Simulation summary

Si2N2O, Li migration by the interstitial mechanism, orthorhombic, charge +1; HSE (remark: this method missed its lab check); E_mig for diffusion along [0 0 1]: 0.11 eV